First-principles data

We ran DFT-HSE06 on tetragonal Mn8B3C (P422) and found that its volume of the unit cell (12 atoms) is 99.03 Å³ and its volume per atom is 8.253 Å³.

We ran MACE-MPA-0 (machine-learned potential) on monoclinic Nb10Mo (C2/m) and found that its volume of the unit cell (22 atoms) is 394.9 Å³.

When monoclinic Mn3CoPt4 (C2/m) is calculated with PET-OMat-S (machine-learned potential) (remark: not the ground state), the volume of the unit cell (Z = 2) is 231.3 Å³ and the volume per atom is 14.46 Å³.

When tetragonal MgCdTe2 (I-42d) is calculated with HSE06+D3, the volume of the unit cell is 525.3 Å³ and the number of formula units Z is 4.

We ran SCAN on cubic Ta2RuRh (Fm-3m) and found that its volume of the unit cell is 248.9 Å³ and its number of atoms in the cell is 16.

We ran DFT-r2SCAN on tetragonal TeSe2 (P41212) and found that its volume of the unit cell (12 atoms) is 381.1 Å³.

When pyrite-type PdSb2 is calculated with DFT (LDA), the volume of the unit cell (12 atoms) is 264.1 Å³ and the volume per atom is 22.01 Å³.

We ran DFT-r2SCAN on Ca2Ir2Si (C2/c) and found that its volume of the unit cell (Z = 4) is 403.6 Å³.

We ran AM05 on Os2Ru2GeSn3 (P1) and found that its volume of the unit cell is 130.3 Å³, its number of atoms in the cell is 8 and its volume per atom is 16.29 Å³.

When rhombohedral NiAl (R-3m) is calculated with DFT-PBEsol, the volume of the unit cell (hexagonal axes) is 151.5 Å³, the number of atoms in the cell is 12 and the volume per atom is 12.62 Å³.

When orthorhombic Cs4ZrTe3Se (Pnma) is calculated with r²SCAN+rVV10, the volume of the unit cell (36 atoms) is 1706 Å³ and the volume per atom is 47.39 Å³.

We ran DFT (LDA) on monoclinic InGa3Al2N6 (Cm) and found that its volume of the unit cell (Z = 2) is 274.0 Å³.